Calculations on NbCoGe (space group P4/nmm) with r2SCAN yield a lowest optical-branch frequency at the BZ center (negative for an imaginary mode) of 118.9 1/cm.